{"formula": "NbW", "sg": "Pm-3m", "xc": "PBE", "bulk modulus B [GPa]": 235}
{"formula": "trigonal AgCuAl", "sg": "P3m1", "xc": "EAM (force field)", "bulk modulus B [GPa]": 120}